Calculated properties

Within r2SCAN+U+rVV10, K2MnI4 in P21/m is found to have a volume of the unit cell of 574.4 Å³ and a number of atoms in the cell of 14.
Mg4CdS5 in I4/m was studied in r2SCAN+rVV10, where its volume of the unit cell equals 361.0 Å³, its number of formula units Z equals 2 and its volume per atom equals 18.05 Å³.
Sn3O4 in P21/c was studied in HSE06, where its volume of the unit cell (Z = 2) equals 235.9 Å³.
Within HSEsol, CsRb2I3 in Immm is found to have a volume of the unit cell (Z = 2) of 616.0 Å³.
HfTi2Ir2B2 in Cmmm was studied in r2SCAN, where its volume of the unit cell equals 180.0 Å³ and its number of atoms in the cell equals 14.
Within PET-OMAD-S (machine-learned potential), MgZnSn2O6 in R3 is found to have a volume of the unit cell (hexagonal axes) of 341.6 Å³ and a number of formula units Z of 3.
HfSn3Zr4P2 in Fmmm was studied in r2SCAN, where its volume of the unit cell (Z = 4) equals 975.9 Å³ and its volume per atom equals 24.40 Å³.
HfGeO4 in P-421m was studied in r2SCAN, where its volume of the unit cell (12 atoms) equals 130.2 Å³.
Within r2SCAN+U+rVV10, V3O7 in Pmmn is found to have a volume of the unit cell (Z = 2) of 241.2 Å³.
C3ClN in P21/m was studied in vdW-DF3-opt1, where its volume of the unit cell (Z = 2) equals 164.0 Å³.
ZnTiN2 in Pna21 was studied in r2SCANh, where its volume of the unit cell (16 atoms) equals 190.6 Å³.
Within SevenNet-l3i5 (machine-learned potential), Te2SiO6 in P21/c is found to have a volume of the unit cell (18 atoms) of 261.8 Å³.
Within r2SCAN, CePt4Al4 in Cmme is found to have a volume of the unit cell of 611.3 Å³ and a number of atoms in the cell of 36.
CoCu5 in P-3m1 was studied in EAM (force field), where its volume of the unit cell equals 70.24 Å³, its number of atoms in the cell equals 6 and its volume per atom equals 11.71 Å³.
CaWO4 in I41/amd was studied in r2SCAN+rVV10, where its volume of the unit cell equals 355.9 Å³, its number of atoms in the cell equals 24 and its volume per atom equals 14.83 Å³.
Within PET-OMAD-S+D3(BJ) (machine-learned potential), PbSnO2 in P4/nmm is found to have a volume of the unit cell (Z = 2) of 138.8 Å³.
Pb4S2SeTe in R3m was studied in PET-OMAD-S (machine-learned potential), where its volume of the unit cell (hexagonal axes, 24 atoms) equals 676.8 Å³.
PdTi2O6 in P42/mnm was studied in r2SCAN+U, where its volume of the unit cell (18 atoms) equals 189.9 Å³.
Within HSE06, euclase (BeAlSiO4(OH)) is found to have a volume of the unit cell of 312.1 Å³, a number of formula units Z of 4 and a volume per atom of 8.670 Å³.
Li2Mn2(PO4)3 in P-1 was studied in r2SCAN+U, where its volume of the unit cell (38 atoms) equals 433.2 Å³.
Within PET-MAD-S 1.6 (machine-learned potential), RaPbSO6 in P312 is found to have a volume of the unit cell (9 atoms) of 135.7 Å³.
ordered Sn0.75Si0.25 in Fmm2 was studied in PBEsol, where its volume of the unit cell (16 atoms) equals 546.1 Å³.
Within PBE, GaAlNAs in P3m1 is found to have a volume of the unit cell (4 atoms) of 68.67 Å³.
Fe5CoNi6 in Immm was studied in PET-OMat-S (machine-learned potential), where its volume of the unit cell equals 267.4 Å³ and its number of atoms in the cell equals 24.